formula & theory & unit cell volume (Z = 8) [Å³] & volume per atom [Å³] \\
\hline
ideal beta-cristobalite GeO$_{2}$ & PET-OMat-S (machine-learned potential) & 509.5 & 21.23 \\